{"compound": "CsTlPuTe3", "space_group": "P21/m, #11", "method": "r2SCAN+rVV10", "electrons per atom (filled shells, Pu 5f)": 5.3, "band centre from the Fermi level (filled shells, Pu 5f) [eV]": -1.24, "electrons per atom (filled shells, Te 5s)": 1.7, "band centre from the Fermi level (filled shells, Te 5s) [eV]": -10.41, "electrons per atom (filled shells, Te 5p)": 4.4, "band centre from the Fermi level (filled shells, Te 5p) [eV]": -1.84}
{"compound": "BaAl2Te4", "space_group": "P4/nbm, #125", "method": "r2SCAN+rVV10", "bulk modulus [GPa]": 26}
{"compound": "SrCaZnAs2", "space_group": "Cmc21, #36", "system": "evaluated at temperature T = 300 K", "method": "r2SCAN+rVV10", "lattice thermal conductivity [W/(m K)]": 2.6, "isotopically pure lattice thermal conductivity [W/(m K)]": 2.7, "lattice thermal conductivity in 100 nm grains [W/(m K)]": 1.9, "lattice thermal diffusivity [mm²/s]": 1.6, "isochoric heat capacity [MJ/(m³ K)]": 1.60, "heat capacity weighted anharmonic linewidth percent of frequency": 1.6}
{"compound": "orthorhombic BiTaO4", "system": "evaluated at temperature T = 300 K", "method": "DFT-r2SCAN", "lattice thermal conductivity (a) [W/(m K)]": 4.2, "lattice thermal conductivity (b) [W/(m K)]": 3.2, "lattice thermal conductivity (c) [W/(m K)]": 3.1}
{"compound": "LiEu2Fe2N3", "space_group": "C2/c", "method": "DFT-r2SCAN", "magnetisation [T]": 1.43, "spin polarisation at Fermi level [%]": 100}
{"compound": "SrGaTaO5", "space_group": "C2/c, #15", "method": "r2SCAN with the gap of HSE06, with independent particles", "film's extinction coefficient k at 193 nm": 0.79}
{"compound": "Na2SrLaF8", "space_group": "I-4m2", "method": "DFT-HSE06", "calculated gap of one spin [eV]": 9.47}
{"compound": "TiTa4W3", "space_group": "Pmmm", "method": "DFT-r2SCAN", "mean Bader basin volume (Ti) [Å³]": 10.9, "mean Bader basin volume (Ta) [Å³]": 16.3, "mean Bader basin volume (W) [Å³]": 19.8}
{"compound": "FrPb2Cl5", "space_group": "I4/mcm, #140", "method": "r2SCAN shifted to the HSE06 gap+SOC", "refractive index at long wavelengths": 2.03, "electronic permittivity": 4.13, "refractive index at 589 nm": 2.11, "birefringence at long wavelengths": 0.070, "birefringence at 589 nm": 0.085, "Abbe number": 18}
{"compound": "Ag3PS4", "space_group": "Pmn21, #31", "system": "N_S defect, 2a position (0, 0.08, 0.6), optimal growth conditions for forming this defect", "method": "r2SCAN with HSE06 band edges", "formation energy with Fermi level at valence band top (charge +2) [eV]": 3.55, "formation energy with Fermi level at valence band top (charge +1) [eV]": 2.92, "formation energy with Fermi level at valence band top (charge 0) [eV]": 2.96, "formation energy with Fermi level at valence band top (charge -1) [eV]": 3.00}
{"compound": "beta-Li3PO4 (120) surface", "method": "r2SCAN+rVV10", "surface energy [J/m2]": 0.72}
{"compound": "ZnO (000-1) with a TiNi3 overlayer", "method": "r2SCAN with HSE06 band edges", "remark": "this method failed its lab check", "electron barrier [eV]": 0.15, "hole barrier [eV]": 2.35}